Computed values

## PdSn (#194), constrained to the AuSn lattice
SG4 results
lowest ω_opt(Γ) (< 0 if imaginary): 71.95 cm^-1

## Mg5In8Sn (#82)
r2SCAN results
In 5s projected DOS at the Fermi level (states/eV per In atom): 0.12
In 5p projected DOS at the Fermi level (states/eV per In atom): 0.35
Sn 5s projected DOS at the Fermi level (states/eV per Sn atom): 0.096
Sn 5p projected DOS at the Fermi level (states/eV per Sn atom): 0.39

## Ba8Sb4H2O (#139)
r²SCAN+rVV10 results
E_form: -1.44 eV/atom

## CsOsC3O3Cl3 (P21/c)
r2SCAN results
average Bader charge of Cs: 0.90 e
average Bader charge of Os: 1.35 e
average Bader charge of C: 1.05 e
average Bader charge of O: -1.17 e
average Bader charge of Cl: -0.63 e

## CaRu2GeP (I4mm)
r2SCAN results
⟨V_Bader⟩(Ca): 13.0 Å3
⟨V_Bader⟩(Ru): 18.4 Å3
⟨V_Bader⟩(Ge): 17.6 Å3
⟨V_Bader⟩(P): 17.3 Å3

## Ca3GeO5 (#215), constrained to the Sr3GeO5 lattice
rSCAN results
remark: doubtful
hole effective mass m_h* harmonically averaged over directions: 2.665 m₀

## Sr3YRhO6 (#167), electrons in the conduction band
r²SCAN+SOC results
remark: The electrons are so heavy that they may hop rather than move in bands, which the calculation assumes
S at carrier concentration 1e+18 cm⁻³ and T = 900 K: -866 μV/K
S at carrier concentration 1e+19 cm⁻³ and T = 900 K: -668 μV/K
S at carrier concentration 1e+20 cm⁻³ and T = 900 K: -470 μV/K
S at carrier concentration 1e+21 cm⁻³ and T = 900 K: -270 μV/K

## BaCa2Se3 (#164), T = 600 K
r²SCAN+rVV10 results
median mean free path of heat carriers: 11 nm
median group velocity v_g of the heat carriers: 2.0 km s⁻¹
κ-weighted median phonon relaxation time: 5.3 ps

## Ba3Cu2Ag4(100) (#12), terminated by half a layer of Ba over Ag
r2SCAN results
mean of the two principal surface stresses (tension positive): 0.3 N/m

## Mg2Ag8Zn (#44)
r2SCAN results
Ag 4d projected DOS at the Fermi level (states/eV per Ag atom): 0.035
Zn 3d projected DOS at the Fermi level (states/eV per Zn atom): 0.004

## Rb2CaNiCl6 (#166)
r²SCAN+U+rVV10 results
Ca-site V_zz: -0.81 ×10²¹ V/m²
EFG asymmetry parameter η at the Ca site: 0.01
magnitude of the Ca quadrupole coupling constant: 0.802 MHz
position of the highest-frequency peak in the calcium NQR spectrum: 0.172 MHz

## Hf4MnCo3 (#47)
r2SCAN results
DOS at the Fermi level (SOC included): 0.36 per eV per atom
spin-orbit-corrected cohesive energy E_coh: 5.47 eV/atom

## RbIn3S5(100) (#10), terminated by half a layer of S over S and InS
r²SCAN+rVV10 results
calculated surface bandgap E_g: 1.17 eV

## Ba3In2O5Cl2 (#139)
r2SCAN results
max. phonon frequency: 730 cm^-1
highest Γ-point LO phonon wavenumber: 730 cm^-1

## Si3C (R3m), at 10 GPa
GFN1-xTB (tight binding) results
cell volume per atom: 15.1 Å³ per atom

## SbO2F (#9), sulfur substituting for fluorine
r²SCAN with HSE06 band edges results
remark: further charges may be stable
number of unpaired electrons (q = +3): 0.00
number of unpaired electrons (q = +1): 0.00
number of unpaired electrons (q = 0): 1
number of unpaired electrons (q = -1): 0.00

## C14H8N6S2 (P-1)
r²SCAN+rVV10 results
electron DOS mass m_de: 6.5 m₀
electron effective density of states (Nc) at 300 K: 4.2e+20 cm^-3
spacing of the two lowest CBs: 0.03 eV
m_h: 8.6 m₀
valence-band density-of-states effective mass: 7.9 m₀
effective valence band density of states (300 K): 5.5e+20 cm^-3

## Ga4Se3S (P63mc), +2.4% biaxial strain in the (0001) plane, other dimensions held
SevenNet-0+D3(BJ) (machine-learned potential) results
lowest ω_opt(Γ) (< 0 if imaginary): 10.98 cm^-1

## Mg0.5Mn0.5Se (#216), random-alloy phase
HSE06 results
calculated VBM–CBM gap: 3.28 eV

## Hf3VMn8 (#8)
r2SCAN results
V-site V_zz: -1.44 ×10²¹ V/m²
EFG asymmetry parameter η at the V site: 0.94
magnitude of the V quadrupole coupling constant: 1.81 MHz
position of the highest-frequency peak in the vanadium NQR spectrum: 0.351 MHz

## Zr2NiP (#38)
HSE06 results
lowest ω_opt(Γ) (< 0 if imaginary): 159.3 cm^-1

## Ba2Pt2Cu (#71)
r2SCAN results
remark: metallic, and in good metals electrons carry most of the heat
Pugh's ratio B/G: 2.68
compressional wave velocity: 3.11 km s⁻¹
shear wave velocity: 1.55 km s⁻¹
average speed of sound: 1.74 km s⁻¹
Debye temperature (Θ_D): 177 K
amorphous limit of the lattice thermal conductivity: 0.40 W/m-K

## Ca3Pd2In3Ge (#189)
r2SCAN results
Pd 4d orbital occupancy per atom: 9.6
Pd 4d-band center vs. E_F (occupied states): -2.88 eV
In 5s orbital occupancy per atom: 1.4
In 5s-band center vs. E_F (occupied states): -5.25 eV
In 5p orbital occupancy per atom: 2.3
In 5p-band center vs. E_F (occupied states): -2.49 eV

## ZnTe, oxygen substituting for tellurium
r²SCAN+rVV10 with HSE06 band edges results
ZPL for capture of a valence-band hole (initial charge state -1): 1.62 eV
structural relaxation energy after a defect of charge -1 captures a hole: 0.11 eV
luminescence band maximum for radiative capture of a hole by the defect with charge -1: 1.50 eV
emission linewidth at 300 K for hole capture by the -1 charge state: 0.18 eV